Compound  Space group  Functional  Result
Ni2Cu3Al5  P4/mmm  r²SCAN  unit cell volume (10 atoms) 124.3 Å³
tetragonal MgO  I4/m  PBEsol  unit-cell volume (16 atoms) 226.2 Å³
rhombohedral Ba$_{7}$Zn$_{2}$In$_{4}$Sn$_{6}$Br$_{2}$  R$\bar{3}$m  r2SCAN+rVV10  volume of the conventional unit cell (hexagonal axes, 63 atoms) 2134 Å³
AgNbO3  C2/m  TM  volume of the unit cell (20 atoms) 260.6 Å³; volume per atom 13.03 Å³